DFT results

r²SCAN predicts that Sc4NSe3 (space group Cmmm) has a plasma energy ħω_p of 2.68 eV, a root-mean-square Fermi velocity of 3.44 ×10⁵ m/s, a ρλ of 25.1 ×10⁻¹⁶ Ω m², a ħω_p,min of 2.06 eV, a largest principal value of ωp of 3.39 eV and a product of bulk resistivity and mean free path (ρ0λ) along the optimal axis of 17.0 ×10⁻¹⁶ Ω m².